DFT results

With r2SCAN meta-GGA, we obtain for Mn2Ir [P4/mmm] a maximum on-site magnetic moment of 3.91 μ_B, a μ_0M of 0.00 T, a modulus of the electron spin polarization P(E_F) of 0.00 % and a min(E_non-FM) − E_FM of -273 meV per magnetic atom.
With r2SCAN meta-GGA, we obtain for Y16Hf15MoO56 [R-3m] (remark: the magnetic order is undecided) a maximum on-site magnetic moment of 1.05 μ_B and a μ_0M of 0.02 T.